r²SCAN+rVV10 predicts that HgIn2Te2 (001) (space group P21/m) (top layer Hg, then InTe) has a work function φ of 4.33 eV.
r²SCAN+rVV10 predicts that Ba2Bi2S5 (space group C2/m) has a B/G of 2.82, a longitudinal sound velocity of 3.85 km/s, a transverse acoustic velocity of 1.89 km/s, a mean sound speed of 2.12 km/s, a characteristic Debye temperature Θ of 203 K and a κL,min of 0.44 W m⁻¹ K⁻¹.
DFT-r2SCAN predicts that Pd4Pt4Bi (space group I4/mmm) has an atomic volume of 16.0 A^3/atom.
DFT-r2SCAN gives HfPbO4 (space group Cmmm) an atomic volume of 13.2 A^3/atom.
DFT-r2SCAN gives Nb3RuIr2 (space group Cmmm) a formation energy per atom of -0.45 eV/atom.
DFT-PBEsol predicts that AuCd (space group Pnma) has a theoretical density of 14.16 g/cm^3, an average distance from each atom to its closest neighbor of 2.888 Å, a lattice parameter a of 5.194 Å, a cell length b of 4.795 Å, a c-axis length of 5.827 Å and an avg. NN distance at the Cd site (8 neighbors) of 2.934 Å. When AuCd (trigonal, P31m) is measured, the density is 14.02 g/cm³ (298 K, X-ray density, X-ray diffraction).
HISS+SOC predicts that β-carborundum has a computed VBM–CBM gap of 2.74 eV. Experiment gives it a band gap of 2.36 eV (3C, approximate).
DFT-r2SCAN predicts that K3LuSi3O9 (space group Pmn21) has an energy above the convex hull of 2 meV atom⁻¹, a cohesive energy (E_coh) of 5.85 eV/atom and a theoretical density of 3.40 g/cm^3.